Calculated properties

formula & symmetry & case & method & remark & result & measured \\
\hline
Cs$_3$Rb$_3$MgF$_8$ & R-3m, #166 & - & DFT (r2SCAN) & - & modulus of the rubidium nuclear quadrupole coupling e²Qq/h 29.2 MHz; frequency of the uppermost Rb NQR line 15.1 MHz; magnesium electric field gradient (V$_{zz}$) 0.138 ×10²¹ V/m²; quadrupole asymmetry parameter for magnesium 0.00; modulus of the magnesium nuclear quadrupole coupling e²Qq/h 0.666 MHz; frequency of the uppermost Mg NQR line 0.200 MHz & - \\
PtAg$_4$H & R-3m, #166 & (0001)-oriented surface & r2SCAN+D4 & - & E$_{surf}$ 0.2 J/m² & - \\
Zr$_4$Sc$_2$C$_3$ & C2/m, #12 & - & DFT-PBEsol & without LO-TO splitting & highest phonon wavenumber at q = 0 (without LO–TO splitting) 579 cm-1 & - \\
K$_3$Cd$_2$SbO$_6$ & C2/m, #12 & point defect F$_{O}$, site multiplicity 4, Wyckoff letter i, coordinates 0.27, 0, 0.69 & r2SCAN with HSE06 band edges & further charges may be stable & number of unpaired electrons (q = +1) 0.00; number of unpaired electrons (q = 0) 1 & - \\
D03 Fe$_3$Ga & - & point defect Ge$_{Ga}$, 1/8 substitution & rVV10 & doubtful: it includes the strain energy of another functional's geometry & substitutional energy 0.1 eV & - \\
orthorhombic perovskite calcium zirconium oxide & - & - & DFT-PBE & - & B$_0$ 150 GPa & bulk modulus 154 GPa (GdFeO3-type perovskite, isothermal, from high-pressure compression) \\
SrPdF4 & I4/mcm & - & DFT (r2SCAN) & - & 11 component of the elastic stiffness tensor in Voigt notation 89.5 GPa; 12 component of the elastic stiffness tensor in Voigt notation 63.8 GPa; 13 component of the elastic stiffness tensor in Voigt notation 59.7 GPa; 33 component of the elastic stiffness tensor in Voigt notation 118 GPa; 44 component of the elastic stiffness tensor in Voigt notation 28.1 GPa; 66 component of the elastic stiffness tensor in Voigt notation 33.1 GPa & - \\
K$_2$CdGeS$_4$ & C2, #5 & - & DFT (r2SCAN) & - & net spin moment 0.0 μ_B/atom & - \\
Cs2UCl7 & C2/c & - & r2SCAN+U & - & nearest-neighbour bond length d(U–Cl) 2.54 Å; nearest-neighbour bond length d(Cs–Cl) 3.43 Å & - \\
TiVMoZn & P4mm, #99 & - & DFT (r2SCAN) & - & 11 component of the elastic stiffness tensor in Voigt notation 239 GPa; 12 component of the elastic stiffness tensor in Voigt notation 127 GPa; 13 component of the elastic stiffness tensor in Voigt notation 107 GPa; 33 component of the elastic stiffness tensor in Voigt notation 209 GPa; 44 component of the elastic stiffness tensor in Voigt notation 39.0 GPa; 66 component of the elastic stiffness tensor in Voigt notation 56.8 GPa & - \\
LaPd$_2$Ga & R-3m, #166 & (11-20)-oriented surface, t$_{film}$ = 6.6 Å & DFT (r2SCAN) & - & work function Φ 3.5 eV & - \\
germanium(II) oxide & Imm2, #44 & under an applied pressure of 2 GPa & optPBE-vdW & - & wavenumber of the lowest-lying optical phonon at the Brillouin zone centre (negative if imaginary) 122.0 cm-1 & - \\
HgZn$_2$Te$_3$ & Cc, #9 & point defect Zn$_{i}$ & r2SCAN+rVV10 with HSE06 band edges & further charges may be stable & (+1/0) charge transition level above the VBM 1.38 eV; donor ionization energy (+1/0) 0.06 eV & - \\
rutile stannic oxide & - & point defect Au$_{Sn}$, x_Au = 12.5% & DFT-PBEsol & doubtful & net spin magnetic moment per cell 0.469 μB; maximum local spin moment 0.185 μB & - \\
Mo3Cu & Pm-3n & - & DFT (r2SCAN) & - & computed electronic band gap 0.0 eV & - \\
Yb3Cu3(TeO3)4Cl6 & P2/c & - & hybrid DFT (HSE06) & - & computed min. direct gap 1.85 eV & - \\